Computed values

CsNa2PuF6 in R3, rhombohedral; r²SCAN; magnitude of the spin contribution to the plutonium magnetic moment in the presence of SOC: 4.20 μ_B; net spin moment with SOC: 4.86 μB per formula unit
TaNb2Mn9 in R-3m, rhombohedral; r²SCAN; magnitude of the spin contribution to the niobium magnetic moment in the presence of SOC: 0.20 μ_B
Cs2U2ZrSe6 in C2/m, monoclinic; r2SCAN+rVV10; magnitude of the spin contribution to the uranium magnetic moment in the presence of SOC: 2.36 μ_B; magnitude of the spin contribution to the zirconium magnetic moment in the presence of SOC: 0.27 μ_B; net spin moment with SOC: 5.78 μB per formula unit
Hf2Mn4Al3C3 in C2/c; r²SCAN; magnitude of the spin contribution to the manganese magnetic moment in the presence of SOC: 2.20 μ_B; net spin moment with SOC: 0.06 μB per formula unit
BaPu(BO3)2 in R-3, rhombohedral; r²SCAN; magnitude of the spin contribution to the plutonium magnetic moment in the presence of SOC: 3.40 μ_B; net spin moment with SOC: 3.84 μB per formula unit
YbSb2O4Cl in P4/mmm; r²SCAN; magnitude of the spin contribution to the ytterbium magnetic moment in the presence of SOC: 0.84 μ_B
Ni2MnSbO6 in P1, triclinic; r2SCAN+U; magnitude of the spin contribution to the nickel magnetic moment in the presence of SOC: 1.67 μ_B; magnitude of the spin contribution to the manganese magnetic moment in the presence of SOC: 3.37 μ_B; net spin moment with SOC: 4.00 μB per formula unit
K2ZrIrO6 in Fm-3m, cubic; r²SCAN; magnitude of the spin contribution to the iridium magnetic moment in the presence of SOC: 0.91 μ_B
TlPuVCl6 in P-31c, trigonal; r2SCAN+U+rVV10; magnitude of the spin contribution to the plutonium magnetic moment in the presence of SOC: 4.56 μ_B; magnitude of the spin contribution to the vanadium magnetic moment in the presence of SOC: 2.48 μ_B
Sc6Fe2Sn in Immm, orthorhombic; r²SCAN; magnitude of the spin contribution to the scandium magnetic moment in the presence of SOC: 0.23 μ_B; net spin moment with SOC: 1.46 μB per formula unit
BiCuO(AsO4) in P-1, triclinic; r2SCAN+U; magnitude of the spin contribution to the copper magnetic moment in the presence of SOC: 0.73 μ_B
Hf5Co6Zn in Immm; r²SCAN; magnitude of the spin contribution to the hafnium magnetic moment in the presence of SOC: 0.20 μ_B; magnitude of the spin contribution to the cobalt magnetic moment in the presence of SOC: 1.18 μ_B; net spin moment with SOC: 4.20 μB per formula unit
Ba3IrPt in R-3m, rhombohedral; r2SCAN+rVV10; magnitude of the spin contribution to the iridium magnetic moment in the presence of SOC: 0.48 μ_B; net spin moment with SOC: 0.62 μB per formula unit
CsYScI6 in C2; r2SCAN+rVV10; magnitude of the spin contribution to the scandium magnetic moment in the presence of SOC: 0.53 μ_B
UNp3N4 in I4/mmm, tetragonal; r²SCAN; magnitude of the spin contribution to the uranium magnetic moment in the presence of SOC: 0.79 μ_B; magnitude of the spin contribution to the neptunium magnetic moment in the presence of SOC: 2.58 μ_B
CsCrPuCl6 in C2, monoclinic; r2SCAN+U+rVV10; magnitude of the spin contribution to the chromium magnetic moment in the presence of SOC: 3.44 μ_B; magnitude of the spin contribution to the plutonium magnetic moment in the presence of SOC: 4.52 μ_B